{"formula": "ordered SrBr1.5Cl0.5", "sg": "P-4m2", "xc": "r2SCAN", "mean linear thermal expansion coefficient at 300 K [10⁻⁶/K]": 25.27, "mean Grüneisen parameter at 300 K": 1.975, "heat capacity at constant pressure at 300 K [J/(mol K)]": 76.47, "entropy at 298.15 K [J/(mol K)]": 135.12}